Compound, Space group, Method, Result
Al2 O3, Cmc2₁, rigid-ion Morse (force field), volume of the unit cell 237.6 Å³; number of atoms in the cell 20
Ac1 B2 C1 Ni2, I4/mmm, DFT (r2SCAN), volume of the conventional unit cell 147.7 Å³; number of atoms in the cell 12
ordered RhCd₀.₁₂₅Zn₀.₈₇₅Sb, Immm, r2SCAN+rVV10, unit cell volume (48 atoms) 891.4 Å³
Al7 As6 In1 P2, Pm, DFT (r2SCAN), volume of the conventional unit cell 365.9 Å³; number of formula units Z 1
Cu1 Lu1 Ni1 Zn1, R3m, hybrid DFT (HSE06), cell volume (hexagonal axes) 197.8 Å³; number of atoms in the cell 12
Mo1 Te8 Zr1, P422, DFT (PBEsol), unit cell volume 287.9 Å³; number of atoms in the cell 10
ordered SnSe₀.₅Te₀.₅, R-3m, vdW-DF-cx, unit cell volume (hexagonal axes) 355.0 Å³; number of atoms in the cell 12
Sc6Cu2Sn, Immm, DFT (r2SCAN), conventional cell volume (36 atoms) 765.0 Å³; volume per atom 21.25 Å³